Calculated properties

| crystal | symmetry | experiment | method | heat capacity at constant pressure at 300 K (r2SCAN) [J/(mol K)] |
|---|---|---|---|---|
| tetragonal Sc3Ni2Os4 | I41/amd | - | r2SCAN, quasi-harmonic to first order, at constant pressure, with the electrons' part, if any | 218.7 |
| ZnTi4N3 | P63/mmc | - | r2SCAN, quasi-harmonic to first order, at constant pressure, with the electrons' part, if any | 159.2 |
| monoclinic LaMoBO6 | P21 | - | r2SCAN, quasi-harmonic to first order, at constant pressure, with the electrons' part, if any | 156.6 |
| wolframite-type scandium tantalate (ScTaO4) | - | - | r2SCAN, quasi-harmonic to first order, at constant pressure, with the electrons' part, if any | 112.8 |
| cubic Ca6ZrO8 | Fm-3m | - | r2SCAN, quasi-harmonic to first order, at constant pressure, with the electrons' part, if any | 314 |
| orthorhombic YTi4N6 | Cmcm | - | r2SCAN, quasi-harmonic to first order, at constant pressure, with the electrons' part, if any | 206 |
| YScO3 | Pnma | - | r2SCAN, quasi-harmonic to first order, at constant pressure, with the electrons' part, if any | 99.5 |
| GaSn2Bi | I-42d | - | r2SCAN+rVV10, quasi-harmonic to first order, at constant pressure, with the electrons' part, if any | 97.2 |
| domeykite (tricopper arsenide) (Cu3As) | - | heat capacity = 102 J/(mol K) (domeykite) | r2SCAN, quasi-harmonic to first order, at constant pressure, with the electrons' part, if any | 99.2 |
| MgAs2O6 | P-31m | - | r2SCAN, quasi-harmonic to first order, at constant pressure, with the electrons' part, if any | 153.0 |
| UFeAl2 | Cmcm | - | r2SCAN, quasi-harmonic to first order, at constant pressure, with the electrons' part, if any | 93.6 |
| CuAu-I-type MnPd | - | - | r2SCAN, quasi-harmonic to first order, at constant pressure, with the electrons' part, if any | 48.6 |
| triclinic Mg4ZrN4 | P-1 | - | r2SCAN, quasi-harmonic to first order, at constant pressure, with the electrons' part, if any | 171.9 |
| Y2Ni2Hg | Immm | - | r2SCAN, quasi-harmonic to first order, at constant pressure, with the electrons' part, if any | 126.0 |
| Zn3BeS4 | I-42m | - | r2SCAN, quasi-harmonic to first order, at constant pressure, with the electrons' part, if any | 173.6 |
| orthorhombic Nb3C | Pmmn | - | r2SCAN, quasi-harmonic to first order, at constant pressure, with the electrons' part, if any | 84.4 |
| rhombohedral BeWN2 | R3m | - | r2SCAN, quasi-harmonic to first order, at constant pressure, with the electrons' part, if any | 64.0 |
| monoclinic YZr3N4 | C2/m | - | r2SCAN, quasi-harmonic to first order, at constant pressure, with the electrons' part, if any | 164.0 |
| orthorhombic Mn8Sn5 | Pnma | - | r2SCAN, quasi-harmonic to first order, at constant pressure, with the electrons' part, if any | 324 |
| tetragonal PaMnC2 | P4/nmm | - | r2SCAN, quasi-harmonic to first order, at constant pressure, with the electrons' part, if any | 79.2 |
| tetragonal MgCo2O4 (magnesium cobaltite) | P4122 | - | r2SCAN, quasi-harmonic to first order, at constant pressure, with the electrons' part, if any | 128.1 |
| orthorhombic ZnAl2GeN4 | Pmn21 | - | r2SCAN+rVV10, quasi-harmonic to first order, at constant pressure, with the electrons' part, if any | 131.2 |
| cubic MgCd3S4 | P-43m | - | r2SCAN+rVV10, quasi-harmonic to first order, at constant pressure, with the electrons' part, if any | 182.4 |
| tetragonal BeSiP2 | I-42d | - | r2SCAN, quasi-harmonic to first order, at constant pressure, with the electrons' part, if any | 75.2 |